Simulation summary

- cubic O3Y2 [Ia-3], Hf replacing Y adjacent to Hf replacing Y: PBE0 (1+/2+) charge transition level above the VBM 5.30 eV, (0/1+) charge transition level above the VBM 5.41 eV, (1-/0) charge transition level above the VBM 5.72 eV
- tetragonal O2Zr, Ni interstitial: HSE06 (remark: further charges may be stable) (3+/4+) charge transition level above the VBM 1.25 eV, (3+/4+) charge transition level below the CBM 4.47 eV, (2+/3+) charge transition level above the VBM 1.33 eV, (2+/3+) charge transition level below the CBM 4.39 eV, (1+/2+) charge transition level above the VBM 3.55 eV, (1+/2+) charge transition level below the CBM 2.18 eV